Within DFT (r2SCAN), tetragonal Ni5GeP (space group P4/mmm, #123) is found to have a ρ × λ (worst axis) of 13.0 ×10⁻¹⁶ Ω m².

Within DFT (r2SCAN), Sr4InGe (space group C2/c) is found to have a ρ × λ (worst axis) of 149 ×10⁻¹⁶ Ω m² and a spin polarisation of the current of -7 %.

monoclinic Sc4Ag (space group C2/m, #12) was studied in DFT (r2SCAN), where its ρ × λ (worst axis) equals 26.4 ×10⁻¹⁶ Ω m² and its spin polarisation of the current equals -7 %.

tetragonal Sc3Ru2Sn (space group P4/mmm, #123) was studied in DFT (r2SCAN), where its ρ × λ (worst axis) equals 21.5 ×10⁻¹⁶ Ω m².